First-principles data

We ran HSE06 on CaIrO3-type alumina (space group Cmcm, no. 63) and found that its computed band gap is 6.49 eV. Experimentally, Al2O3 (phase not stated) has a band gap of 8.8 eV.

We ran GW (G0W0@r²SCAN) on Ba$_{2}$OsH$_{6}$ (space group Fm$\bar{3}$m, no. 225) and found that its computed band gap is 3.49 eV.

We ran HSE06 on Pb$_{3}$VCl$_{8}$ (space group C222, no. 21) and found that its computed band gap is 2.56 eV.

When Mn$_{2}$Pd$_{2}$Au$_{3}$ (space group C2/m, no. 12) is calculated with r2SCAN, the computed band gap is 0.00 eV.

We ran HSE06 on CsBeF3 (space group Pnma) and found that its computed band gap is 8.92 eV.

When the (100) facet of Co$_{2}$Pt (space group C2/m, no. 12) (7.7 Å thick film) is calculated with PBEsol+DMFT, the computed band gap is 0.00 eV.

When Zr$_{3}$S$_{2}$Se$_{4}$ (space group R3, no. 146) (under 1 GPa pressure) is calculated with vdW-DF3-opt1, the computed band gap is 0.19 eV.

When CsRb2TlAt4 (space group P4/mmm) is calculated with HSE06, the computed band gap is 2.89 eV.

We ran HSE06 on Cd$_{2}$Be$_{3}$S$_{3}$Se$_{2}$ (space group Imm2, no. 44) and found that its computed band gap is 2.78 eV.

When AlV$_{3}$O$_{9}$ (space group C2/c, no. 15) is calculated with DD-r²SCANH, the computed band gap is 5.09 eV.

We ran WC on Mg$_{5}$NbO$_{6}$ (space group C2/m, no. 12) and found that its computed band gap is 0.00 eV.

We ran BEEF-vdW on Co$_{2}$Ni$_{3}$Pt$_{5}$Cu$_{6}$ (space group P1, no. 1) (47% unlike-species pairs, P1 ordering) and found that its computed band gap is 0.00 eV.